Calculated properties

r²SCAN+rVV10 gives CdUO₄ (cadmium monouranate) (Cmmm) a volume of the conventional unit cell of 169.0 Å³ and a number of atoms in the cell of 12.
DFT (PBEsol) predicts that AgMnI4 (C2) (remark: not the ground state) has a unit cell volume (Z = 2) of 424.6 Å³.